Computed values

GGA-PBEsol gives Ba3TiS4O (space group R3m, rhombohedral) (remark: doubtful) a directionally averaged hole effective mass (harmonic mean) of 1.290 m_0.
GGA-PBEsol predicts that Zn2WO4 (space group C2/c, monoclinic) has a directionally averaged hole effective mass (harmonic mean) of 0.446 m_0, a polycrystalline shear modulus in the Voigt-Reuss-Hill approximation of 43.09 GPa, a Hill-averaged Young's modulus of 111.4 GPa, a Poisson's ratio (Hill) of 0.293 and a longitudinal wave velocity of the polycrystalline aggregate of 4.662 km s⁻¹.
DFT-LDA gives In2AlN3 (space group P3m1, trigonal) (uniaxially strained by +1.5% along [0001], zero transverse strain) a directionally averaged hole effective mass (harmonic mean) of 0.218 m_0.
GLLB-SC predicts that tetragonal SrHfO3 (space group I4/mcm) (remark: doubtful) has a directionally averaged hole effective mass (harmonic mean) of 2.860 m_0.
GLLB-SC gives spinel Sn3N4 (space group Fd-3m) (remark: doubtful) a directionally averaged hole effective mass (harmonic mean) of 1.340 m_0.
r2SCAN+D3(BJ)-ATM predicts that Rb3TaTe2Po2 (space group Fmm2, orthorhombic) has a directionally averaged hole effective mass (harmonic mean) of 0.763 m_0 and a highest Γ-point phonon frequency of the simulation cell of 216.7 1/cm.
DFT-LDA predicts that KNaTeBr6 (space group P312, trigonal) (remark: doubtful) has a directionally averaged hole effective mass (harmonic mean) of 1.893 m_0.
r²SCAN predicts that YAuTe2 (space group R-3m, rhombohedral) has a directionally averaged hole effective mass (harmonic mean) of 0.326 m_0.
rVV10 gives C13H10N4O5 (space group C2, monoclinic) (under 1 GPa) (remark: doubtful) a directionally averaged hole effective mass (harmonic mean) of 2.809 m_0.
GGA-PBEsol gives Li3SO4F (space group P-43m, cubic) (remark: doubtful) a directionally averaged hole effective mass (harmonic mean) of 4.285 m_0.
GGA-PBEsol gives Mg4ZnCdO6 (space group C2, monoclinic) a directionally averaged hole effective mass (harmonic mean) of 0.925 m_0, a polycrystalline shear modulus in the Voigt-Reuss-Hill approximation of 90.15 GPa, a Hill-averaged Young's modulus of 227.6 GPa, a highest Γ-point phonon frequency of the simulation cell of 558.7 1/cm, an energy relative to the composition-weighted average of Mg2ZnO3 and Mg2CdO3 in their C2/c forms of 9.493 meV/atom and a Poisson's ratio (Hill) of 0.262.
GGA-PBEsol gives CdZn6Se7 (space group R3m, rhombohedral) ((0001) in-plane biaxial strain of -0.75%) a directionally averaged hole effective mass (harmonic mean) of 0.341 m_0, a total energy per atom referenced to zero strain of 0.986 meV/atom and an average in-plane stress (tensile positive) of -0.919 GPa.
r²SCAN predicts that Ba2SbH (space group P4/nmm, tetragonal) has a directionally averaged hole effective mass (harmonic mean) of 0.372 m_0.
r²SCAN gives MgSnSe3 (space group R-3, rhombohedral) a directionally averaged hole effective mass (harmonic mean) of 0.651 m_0.
r2SCAN+SOC gives Cu2Sc2S3Te (space group C2, monoclinic) a directionally averaged hole effective mass (harmonic mean) of 0.320 m_0.
rVV10 predicts that C9H3F2NO2S (space group C2/c, monoclinic) (remark: doubtful) has a directionally averaged hole effective mass (harmonic mean) of 4.158 m_0.
DFT-LDA gives InAl2NP2 (space group Imm2) a directionally averaged hole effective mass (harmonic mean) of 0.523 m_0.
mBJ gives C2H8Cl2N4O2Zn (space group P-1, triclinic) (remark: doubtful) a directionally averaged hole effective mass (harmonic mean) of 7.620 m_0.
rVV10 gives TiPt3S8 (space group C2/m, monoclinic) a directionally averaged hole effective mass (harmonic mean) of 0.848 m_0.
vdW-DF-cx gives NaLa2TlTe4 (space group P2/m, monoclinic) a directionally averaged hole effective mass (harmonic mean) of 0.324 m_0.
GGA-PBEsol gives β-quartz-type aluminum phosphate (remark: doubtful) a directionally averaged hole effective mass (harmonic mean) of 2.812 m_0.
r²SCAN gives Lu2SSe2 (space group C2, monoclinic) a directionally averaged hole effective mass (harmonic mean) of 0.388 m_0 and an energy difference ΔE with respect to the Immm ordered configuration of -3.798 meV/atom.
HSE gives MgScNO (space group Pbcm) (at 1.5 GPa) (remark: doubtful) a directionally averaged hole effective mass (harmonic mean) of 0.494 m_0.
r²SCAN predicts that Ga2TeSSe (space group Cc) has a directionally averaged hole effective mass (harmonic mean) of 0.500 m_0.